First-principles data

1. trigonal Al3PAs2 in P3m1: PBEsol unit-cell volume (6 atoms) 132.5 Å³
2. tetragonal RhBaSi3 in I4mm: r2SCAN unit cell volume (10 atoms) 193.9 Å³, volume per atom 19.39 Å³
3. cubic Pd12W in Im-3: PBEsol conventional cell volume 393.5 Å³, number of atoms in the cell 26
4. monoclinic BaKB5O9 in P21/c: BLYP cell volume (64 atoms) 859.5 Å³, volume per atom 13.43 Å³
5. monoclinic S in C2/m: PET-MAD-S 1.6+D3(BJ) (machine-learned potential) volume of the conventional unit cell (16 atoms) 386.1 Å³
6. tetragonal WMnCuTe4 in P-42c: r2SCAN unit-cell volume 428.5 Å³, number of atoms in the cell 14, volume per atom 30.61 Å³
7. orthorhombic ordered Cd0.5Zn0.5Te in Aem2: PET-OMat-S (machine-learned potential) unit cell volume 1049 Å³, number of atoms in the cell 32
8. monoclinic ordered KCuCl1.5Br1.5 in Cm: LDA unit cell volume (20 atoms) 451.4 Å³